With r²SCAN+rVV10 shifted to the HSE06 gap, we obtain for KRuCl4 (space group P-1, #2) a theoretical onset–gap separation (E_onset − E_gap) of 0.04 eV, a photon energy at which the direct absorption coefficient reaches 10 μm⁻¹ of 3.65 eV, an α at 589 nm (direct transitions only) of 5.8 per μm and an ideal solar cell efficiency for a 0.5 μm thick absorber with direct absorption only of 18.2 %.

With DFT (LDA), we obtain for Cs2RbSbF6 (space group Fm-3m) a ΔH_f of -2.96 eV per atom.

With DFT-HSE06, we obtain for Ba2AgO3 (space group Cmcm, #63) a theoretical band gap of 2.01 eV.

Calculations on Ti2NbVSi4 (space group Pmmm) with WC yield an electronic DOS in a window of about ±0.2 eV centered on the Fermi energy of 0.564 states/eV per atom.

Calculations on Ti5CuSn3 (space group P63/mcm, #193) with DFT-r2SCAN yield a theoretical E_g^SOC of 0.00 eV.

Calculations on In3AlSb4 (space group P-43m, #215) with Meep, on r²SCAN+rVV10 with the gap of HSE06 yield a WGP ER (λ = 365 nm) of 34.7 dB and a transmittance of the wire-grid polariser at a wavelength of 365 nm of 60 %.

With HSE06 + SOC, we obtain for an InAsSb (Sb fraction 0.3125)/InAlSb (In fraction 0.0625) heterostructure, strained to GaSb (001) a conduction band offset of In0.0625Al0.9375Sb with respect to InAs0.6875Sb0.3125 of 1.300 eV and a theoretical E_g(In0.0625Al0.9375Sb) of 1.402 eV.

Calculations on CdRhIO6 (space group P-31c) with r²SCAN + SOC yield a VB spin splitting of 0.00 meV, a k-linear spin-splitting coefficient of the valence band of 0.00 eV Å, a spin splitting Δ_CB of 0.00 meV and a CB spin-splitting coefficient α of 0.00 eV Å.

With DFT-r2SCAN, we obtain for spinel ZnGa2O4 (space group Fd-3m) (no spin) a theoretical minimum vertical gap between the valence and conduction bands of 3.41 eV.

Measurements on Nb2GeC (P63/mmc) find a density of 7.7 g/cm³ (theoretical density from lattice parameters). With DFT-PBEsol, we obtain for niobium germanium carbide MAX phase (space group P63/mmc, #194) a density of 7.99 g/cc, a formation energy ΔE_cp relative to the most competing phases of -9 meV atom⁻¹ and an electronic density of states at the Fermi level N(E_F) of 0.41 per eV per atom.

With PBEsol+DMFT, we obtain for CoNiTe2O2 (space group P4mm, #99) (-2.4% equibiaxial strain in (001)) a maximum PM-phase persistent d-shell moment of 1.391 μB and a max. instantaneous d moment of 1.669 μB.

Calculations on δ-tungsten mononitride (+1% equibiaxial strain in (10-10)) with SevenNet-0 (machine-learned potential) yield a strain energy of 3.757 meV atom⁻¹ and an average in-plane stress (σ_xx + σ_yy)/2 (tensile > 0) of 5.734 GPa.

Calculations on Tl3CoCl5 (space group I4/mcm) with r²SCAN+U+rVV10 yield a theoretical band gap of 2.79 eV.

With Eliashberg theory (on r²SCAN's linear response, with PBEsol's spin-orbit correction), we obtain for Ca2ScPt7P3 (space group I-4m2, #119) a Sommerfeld coefficient γ (r2SCAN, SOC-corrected where applicable) of 12.19 mJ/(mol K²), an anisotropic Eliashberg Tc with the r2SCAN functional (incl. SOC correction, if any) of 0.0 K, a λ_ep of 0.32, an isotropic Eliashberg T_c of 0.0 K, a r2SCAN λ⟨ω²⟩ with spin-orbit correction where applied of 137 meV² and an Allen-Dynes logarithmic average frequency ω_ln (r2SCAN, any SOC correction included) of 14.1 meV.

With r²SCAN+rVV10, we obtain for Si7As31Sb28Se34 glass (at.%) (remark: a learned potential made the glass) a density of 4.965 g/cc, a tensile modulus of 22.704 GPa, a mean coordination number of 2.790, a bond length (mean) of 2.569 Å and a formation energy relative to the pure elements of -0.064 eV per atom.

With DFT-r2SCAN, we obtain for K5ThF9 (space group Cmc21, #36) (remark: signs depend on the cell's orientation) a d15 of 1.1 pC/N, a d24 of 5.7 pC/N, a d31 of -3.2 pC/N, a d32 of 4.5 pC/N and a d33 of 1.9 pC/N.

With r²SCAN+rVV10, we obtain for Ba4TeSe2S (space group Imma, #74) a stiffness matrix element C44 of 15.3 GPa, a stiffness matrix element C55 of 15.3 GPa and a stiffness matrix element C66 of 39.7 GPa.

With DFT-r2SCAN, we obtain for RhCu11 (space group C2/m, #12) (remark: metallic, and in good metals electrons carry most of the heat) a B/G of 3.12, a speed of sound (longitudinal) of 5.07 km/s, a v_t of 2.40 km/s, a mean acoustic wave velocity of 2.70 km/s, a Debye temperature of 355 K and a theoretical minimum κ_L of 1.1 W/m-K.

With DFT-PBEsol, we obtain for ZnAlAsSe (space group R3m) (remark: without LO-TO splitting) a highest-frequency Γ mode without LO–TO splitting of 363 cm-1.

Calculations on alpha-LiAlSi2O6 (ion: Cu, by: interstitial, directions: 1) with a search for hops corrected in HSE06 (with a learned potential, which alone relaxed some or all structures) (remark: here with no correction for the supercell's size) yield a HSE06 diffusion barrier for interstitial copper along the most favourable path of 1.15 eV.

Calculations on NiPt3B2 (space group Pm, #6) with DFT-r2SCAN yield a mean net atomic charge of Ni from Bader analysis of 0.28 e, a mean net atomic charge of Pt from Bader analysis of -0.29 e and a mean net atomic charge of B from Bader analysis of 0.30 e.

With DFT-r2SCAN, we obtain for MnGa (space group C2/m, #12) (remark: metallic, and in good metals electrons carry most of the heat) a B/G of 1.78, a speed of sound (longitudinal) of 4.74 km/s, a v_t of 2.68 km/s, a mean acoustic wave velocity of 2.98 km/s, a Debye temperature of 366 K and a theoretical minimum κ_L of 0.95 W/m-K.

With DFT-r2SCAN, we obtain for ZrGa2-type TiAl2 (absolute temperature 300 K) (remark: metallic, and in good metals electrons carry most of the heat; the lattice part leaves out scattering by electrons, so may be too high) an electronic thermal conductivity from the Wiedemann–Franz law at 300 K of 45 W/m-K, a κ_L,a of 28 W/m-K, a lattice thermal conductivity along the b axis of 23 W/m-K and a κ_ph ∥ c of 28 W/m-K.

Calculations on Sr2MgIr4Ge3 (space group P-4m2, #115) with DFT-r2SCAN yield an EFG V_zz (Sr) of 2.07 ×10²¹ V/m², an EFG asymmetry parameter η at the Sr site of 0.67, an absolute value of the nuclear quadrupole coupling constant of strontium of 15.2 MHz, a frequency of the uppermost Sr NQR line of 2.45 MHz, an EFG V_zz (Mg) of 0.29 ×10²¹ V/m² and an EFG asymmetry parameter η at the Mg site of 0.00.

Calculations on CB electrons in Hg3Te2Br2 (space group I213, #199) with HSE06 + SOC yield a largest ratio of power factor to scattering time at 300 K of 8.5 ×10¹⁰ W/(m K² s), a largest ratio of power factor to scattering time at 600 K of 25 ×10¹⁰ W/(m K² s) and a largest ratio of power factor to scattering time at 900 K of 47 ×10¹⁰ W/(m K² s).

Calculations on Pt4Cu3Ga (space group I4/mmm) with DFT-r2SCAN yield a ρλ along the worst axis of 11.7 ×10⁻¹⁶ Ω m².

With DFT-PBEsol, we obtain for Heusler Pd2InMg a ΔH_f of -0.67 eV per atom.

With DFT-r2SCAN, we obtain for AcMgTlH (space group P4/nmm, #129) an EFG V_zz (Tl) of 8.61 ×10²¹ V/m², an EFG asymmetry parameter η at the Tl site of 0.00, an EFG V_zz (H) of -0.14 ×10²¹ V/m², an EFG asymmetry parameter η at the H site of 0.00, an absolute value of the nuclear quadrupole coupling constant of hydrogen of 0.0099 MHz and a frequency of the uppermost H NQR line of 0.0074 MHz.

With r²SCAN+rVV10, we obtain for C13H9BF2N2O (space group Cc, #9) a hole effective mass along the b axis of 6.2 m₀, a m* of holes at 7° from the normal to (001) of 6.5 m₀ and a hole mass 7° off the a-axis of 9.9 m₀.

Calculations on NaLi2MoF6 (space group R-3) with MACE-MPA-0 (machine-learned potential) yield a lowest optical-branch frequency at the BZ center (negative for an imaginary mode) of 108.3 cm-1.

Calculations on orthorhombic silicon diselenide with r²SCAN+rVV10 yield a bulk elastic modulus of 15 GPa.

With r²SCAN+rVV10, we obtain for C17H23NO4 (space group P1, #1) a C 2p PDOS per atom integrated over occupied states of 2.8, a DOS-weighted average of E − E_VBM over occupied C 2p states of -4.79 eV, a H 1s PDOS per atom integrated over occupied states of 0.7, a DOS-weighted average of E − E_VBM over occupied H 1s states of -5.34 eV, an O 2p PDOS per atom integrated over occupied states of 4.6 and a DOS-weighted average of E − E_VBM over occupied O 2p states of -3.91 eV.